DFT results

We ran TM on CaIrGaSn [Cmc2₁, orthorhombic] (at 2 GPa) and found that its near-Fermi-level density of states (DOS, window half-width ≈ 0.2 eV) is 0.474 states/eV per atom.

We ran r²SCAN on Sc₂Zn₂In [Cmmm, orthorhombic] and found that its bare conduction-electron plasma energy Ep is 4.51 eV, its smallest principal Drude plasma energy ħω_p is 3.94 eV, its lowest-energy plasmon is 13.26 eV, its plasmonic quality factor −ε1/ε2 at 633 nm is 0.09, its solar absorptance of an opaque sample is 44 % and its daylight transmission at 10 nm thickness is 34 %.

We ran r²SCAN on GeO₂ [Pbcn, orthorhombic] and found that its E above hull is 19 meV per atom, its E_coh per atom is 4.99 eV/atom and its D_calc is 6.27 g/cc. Measurements on GeO2 (tetragonal, P42/mnm) find a cohesive energy of 4.9919 eV per atom (0 K) and a density of 6.239 g/cm³ (298 K).

When the CaZnO₂ (110) surface [Pna2₁, orthorhombic] (top layer Ca, then O and Zn, from the bulk band edges) is calculated with HSE, the surface EA is 1.66 eV.

When Sr8CrRh3O16 [I-42m] is calculated with r²SCAN, the D_calc is 5.81 g/cc.

We ran r²SCAN on Ce₂CdO₂Se₂ [P4₂/nmc, tetragonal] and found that its d(log moment)/d(log volume) is 0.06 and its bulk modulus is 67.4 GPa.

We ran r²SCAN on RhCu₆Au₂ [P6/mmm, hexagonal] and found that its free-carrier plasma frequency is 5.09 eV, its root-mean-square Fermi velocity is 5.66 ×10⁵ m/s, its figure of merit ρ0λ is 11.8 ×10⁻¹⁶ Ω m², its minimum unscreened plasma frequency is 4.54 eV, its maximum Drude plasma frequency is 6.04 eV and its ρ × λ (best axis) is 7.40 ×10⁻¹⁶ Ω m².

We ran SOGGA on TiNb [Imma] and found that its cell volume per atom is 16.9 A^3/atom.

We ran r²SCAN+rVV10 on Ga₂Te₅ [I4/m, tetragonal] and found that its mean linear CTE at 300 K is 12.0 ×10⁻⁶ K⁻¹, its mean αL (300–1000 K) is 12.2 ×10⁻⁶ K⁻¹, its mean linear CTE at 300 K (full QHA) is 12.9 ×10⁻⁶ K⁻¹, its mean Gruneisen coefficient γ(300 K) is 0.65, its thermal pressure coefficient γV at 300 K is 0.83 MPa/K and its zero-point volume expansion is 0.26 % of volume.

We ran r²SCAN on Ca₃Y₂Pt₄ [P2₁/c, monoclinic] and found that its Ca-3d N(EF) per eV per Ca atom is 0.27, its Y-4d N(EF) per eV per Y atom is 0.63 and its Pt-5d N(EF) per eV per Pt atom is 0.10.

When MnSn(PO₄)₂ [P2₁/m, monoclinic] is calculated with r²SCAN+U, the elastic shear modulus is 38 GPa and the Young's modulus is 89 GPa.

When La2PdAg2 [Amm2] is calculated with r²SCAN, the shortest Pd–Ag bond length is 2.77 angstrom, the shortest La–Pd bond length is 3.04 angstrom and the shortest La–Ag bond length is 3.10 angstrom.

When K2NiF4-type La₂NiO₄ is calculated with LDA, the net magnetic moment μ is 0.11 μ_B/atom.

We ran r²SCAN+D3(BJ)-ATM on Na₂CdSnSe₄ [I-4, tetragonal] and found that its mean high-frequency relative permittivity is 4.807 and its orientationally averaged refractive index in the long-wavelength limit is 2.192.

When B2 YbMg is calculated with r²SCAN, the CIELAB lightness is 82, the a* (CIELAB colour) is -1, the CIELAB b* (+ yellow, − blue) is 5 and the chroma C* is 5.

When LuZr8 [P6/mmm] is calculated with r²SCAN+SOC, the heat of formation is -0.02 eV/atom.